{"formula": "cubic Lu2Ir2O7", "sg": "#227", "xc": "r2SCAN", "absorption cross section per unit volume of a small sphere in water from 400 to 700 nm [μm²/μm³]": 0.92, "absorption cross section per unit volume of a small sphere in water from 700 to 1350 nm [μm²/μm³]": 13}
{"formula": "monoclinic HfZr2TaSe8", "sg": "#10", "case": "+1.6% uniaxial strain along [100]", "xc": "r2SCAN+D3(BJ)", "V/N [Å³/atom]": 25}